Formula	Symmetry	Theory	Remark	Result
C8H10N8O4Zn2	C2/c	r²SCAN+rVV10	-	ΔE_hull 129 meV atom⁻¹; E_coh per atom 4.72 eV/atom; mass per unit volume 1.75 g/cm^3
crystalline AgNb gate on Al2O3, with 4.5 O/nm² at the interface	-	r2SCAN	a learned potential made the glass	work function of the separated electrode 4.504 eV; unrelaxed work of adhesion 2.067 J m⁻²
Tl2CaO4	Cmcm	r2SCAN	-	bulk/shear modulus ratio 2.72; P-wave velocity V_P 4.67 km/s; shear wave velocity 2.32 km/s; mean sound velocity v_m 2.60 km/s; Debye temperature 322 K; minimum lattice thermal conductivity κ_min 0.90 W/(m K)
ordered Cs1.5K0.5Se	P-4m2	r²SCAN+rVV10	-	ΔE_hull 54 meV atom⁻¹; E_coh per atom 2.72 eV/atom; mass per unit volume 3.59 g/cm^3